Calculated properties

When CaLa<sub>2</sub>Se<sub>4</sub> (P2/m) (for T = 300 K) is calculated with r2SCAN+rVV10, the median free path (heat carriers) is 23 nm, the median speed (heat carriers) is 1.7 km/s and the median lifetime (heat carriers) is 13 ps.

We ran DFT (r2SCAN) on Cu<sub>3</sub>PS<sub>4</sub> (I-42m) (for T = 300 K) and found that its median free path (heat carriers) is 80 nm, its median speed (heat carriers) is 2.8 km/s and its median lifetime (heat carriers) is 29 ps.

When ZnNiTiO<sub>4</sub> (Imma) (for T = 300 K) is calculated with r2SCAN+U, the median free path (heat carriers) is 79 nm, the median speed (heat carriers) is 3.6 km/s and the median lifetime (heat carriers) is 21 ps.

We ran r2SCAN+U on Mg<sub>2</sub>TaMoO<sub>6</sub> (R3) (for T = 600 K) and found that its median free path (heat carriers) is 30 nm, its median speed (heat carriers) is 3.5 km/s and its median lifetime (heat carriers) is 6.3 ps.

We ran DFT (r2SCAN) on SrBi<sub>2</sub>O<sub>6</sub> (P6<sub>3</sub>/mcm) (for T = 300 K) and found that its median free path (heat carriers) is 51 nm, its median speed (heat carriers) is 2.2 km/s and its median lifetime (heat carriers) is 18 ps.

When SmPS (Pnma) (for T = 600 K) is calculated with DFT (r2SCAN), the median free path (heat carriers) is 17 nm, the median speed (heat carriers) is 2.6 km/s and the median lifetime (heat carriers) is 6.2 ps.

We ran DFT (r2SCAN) on CaCuO2 (P4/mmm) (at 600 K) and found that its median free path (heat carriers) is 3.8 nm, its median speed (heat carriers) is 4.0 km/s and its median lifetime (heat carriers) is 1.0 ps.

We ran DFT (r2SCAN) on Y<sub>2</sub>ZrO<sub>5</sub> (Pnma) (for T = 600 K) and found that its median free path (heat carriers) is 15 nm, its median speed (heat carriers) is 3.7 km/s and its median lifetime (heat carriers) is 3.6 ps.